Calculations on rutile RuO2(100) on orthorhombic BaPd(010), lattice match 2 with r2SCAN+rVV10 yield a work of interfacial separation of 2.21 J/m2, a minimum distance across the interface d_min of 2.19 angstrom and a ΔΦ (RuO2 relative to BaPd) of 3.59 eV.